Computed values

| crystal | symmetry | case | theory | remark | result |
|---|---|---|---|---|---|
| ordered Hf$_{0.25}$Zr$_{0.75}$ | Pmm2 | - | DFT (r2SCAN) | - | modulus of rigidity (G) 46.4 GPa; tensile modulus 120 GPa; Poisson's coefficient ν 0.30; crystal density 8.09 g/cm³; inverse volume compressibility 98.9 GPa; universal anisotropy index (5G_V/G$_R$ + K$_V$/K$_R$ − 6) 0.07 |
| BaPdInAl | R3m | - | PET-OMat-S (machine-learned potential) | - | elastic stiffness c44 16.86 GPa; ν (Hill average) 0.316; longitudinal wave speed c$_L$ in a polycrystal 3.431 km/s; polycrystalline shear wave velocity 1.780 km/s; Θ$_D$ (elastic) 196.4 K |
| SrSiTeO$_6$ | P312 | - | DFT (r2SCAN) | - | volume 12.8 Å³ per atom |
| Ga$_7$Te$_{10}$ | R32 | - | DFT (r2SCAN) | signs depend on the cell's orientation | d11 coefficient for second-harmonic generation -32.6 pm/V |
| ordered Sr$_{0.75}$Ca$_{0.25}$O | Cmmm | vanadium at the Ca position | hybrid DFT (HSE06) | - | triple donor level (3+/2+) above E$_v$ 1.25 eV; triple donor level (3+/2+) below E$_c$ 3.57 eV; double donor level (2+/+) above E$_v$ 2.25 eV; double donor level (2+/+) below E$_c$ 2.56 eV; donor level (+/0) above E$_v$ 2.91 eV; donor level (+/0) below E$_c$ 1.90 eV |
| La6AgGa5 | Immm | - | DFT (r2SCAN) | - | R at λ = 450 nm 58 %; R at λ = 550 nm 61 %; R at λ = 633 nm 60 %; R at λ = 650 nm 60 % |
| CuScZrSe$_4$ | Imma | electrons | HSE06 + spin-orbit coupling | - | maximum power factor divided by relaxation time at 300 K with a Seebeck coefficient magnitude of at least 100 μV/K 1.7 ×10¹⁰ W/(m K² s); maximum power factor divided by relaxation time at 600 K with a Seebeck coefficient magnitude of at least 100 μV/K 6.1 ×10¹⁰ W/(m K² s); maximum power factor divided by relaxation time at 900 K with a Seebeck coefficient magnitude of at least 100 μV/K 30 ×10¹⁰ W/(m K² s) |
| stannite CZGeSe | - | (101) slab, terminated by half a plane of Zn, with Se beneath | DFT (r2SCAN) | - | average surface energy 0.51 J/m^2; isotropic part of the mean tensile surface stress -0.3 N/m |
| CsNiGaF$_6$ | P312 | - | r²SCAN+U | - | spacing between the uppermost valence band and the next one of like spin 0.00 eV; absolute energy difference between the majority- and minority-spin VBMs 0.14 eV |
| CaLaO<sub>7</sub>W<sub>2</sub> | C2/c | - | r²SCAN+U | - | bulk elastic modulus 171 GPa |
| CaNiO<sub>7</sub>P<sub>2</sub> | P-1 | - | r²SCAN+U shifted to the HSE06 gap | - | direct absorption onset at α = 1 μm⁻¹ 5.61 eV; calculated offset of the absorption onset above the band gap 0.11 eV; direct absorption onset at α = 10 μm⁻¹ 6.81 eV; 589 nm absorption coefficient due to k-conserving transitions 0.00 per μm; ideal PCE at 0.5 μm absorber thickness (direct transitions only) 0.0 % |
| ordered Cd$_{0.5}$Hg$_{0.5}$S | I$\bar{4}$2d | - | DFT (PBEsol) | - | lowest Γ-point phonon frequency excluding acoustic modes (imaginary reported as negative) 31.43 cm⁻¹ |